DFT results

With r2SCAN meta-GGA, we obtain for IrCo3 (Pm-3m) a conventional cell volume of 48.24 Å³, a number of atoms in the cell of 4 and a volume per atom of 12.06 Å³.
Calculations on K<sub>4</sub>GeP<sub>4</sub>S<sub>12</sub> (No. 15) with SCAN yield a conventional cell volume (Z = 4) of 2207 Å³ and a volume per atom of 26.27 Å³.
With r2SCAN meta-GGA, we obtain for PtRh<sub>2</sub>Y (No. 166) a conventional cell volume (hexagonal axes) of 628.2 Å³ and a number of atoms in the cell of 36.
With r2SCAN+U, we obtain for RbCoO2 (P42/m) a conventional cell volume (40 atoms) of 695.2 Å³.
With r2SCAN meta-GGA, we obtain for Tm6Co30P19 (P-6) a conventional cell volume (Z = 1) of 647.4 Å³.
Calculations on Zn<sub>2</sub>LaGeSb (No. 129) with PET-OMat-S (machine-learned potential) yield a conventional cell volume (Z = 2) of 230.9 Å³.
With PET-OMAD-S+D3(BJ) (machine-learned potential), we obtain for 1T-GeS2 (P-3m1) (remark: doubtful: it relaxed to a cell whose proportions differ from the given one's by over 8%) a conventional cell volume (3 atoms) of 54.38 Å³ and a volume per atom of 18.13 Å³.
Calculations on Sr4N2Br (R-3m) with r2SCAN+rVV10 yield a conventional cell volume (hexagonal axes, 21 atoms) of 556.7 Å³.
Calculations on KTe<sub>3</sub> (No. 12) with r2SCAN+rVV10 yield a conventional cell volume (Z = 2) of 325.8 Å³.
With r2SCAN+rVV10, we obtain for Tl3CdF5 (P4/nmm) a conventional cell volume (18 atoms) of 337.5 Å³.
Calculations on PtIrSi<sub>2</sub> (No. 25) with DFT (PBEsol) yield a conventional cell volume of 55.99 Å³, a number of formula units Z of 1 and a volume per atom of 14.00 Å³.
Calculations on Pd<sub>2</sub>BaLi<sub>2</sub> (No. 139) with r2SCAN meta-GGA yield a conventional cell volume of 214.4 Å³, a number of atoms in the cell of 10 and a volume per atom of 21.44 Å³.
With PBE+D3(BJ), we obtain for TaHfSe<sub>4</sub> (No. 12) a conventional cell volume (12 atoms) of 268.8 Å³ and a volume per atom of 22.40 Å³.
Calculations on TiO2 (P-62m) with DFT (PBE) yield a conventional cell volume of 76.68 Å³, a number of atoms in the cell of 9 and a volume per atom of 8.520 Å³.
Calculations on FeBiS<sub>3</sub> (No. 160) with DFT (PBEsol) yield a conventional cell volume (hexagonal axes, Z = 3) of 296.7 Å³ and a volume per atom of 19.78 Å³.
Calculations on InAuSe<sub>2</sub> (No. 166) with HSE06 hybrid DFT yield a conventional cell volume (hexagonal axes, Z = 3) of 332.2 Å³ and a volume per atom of 27.69 Å³.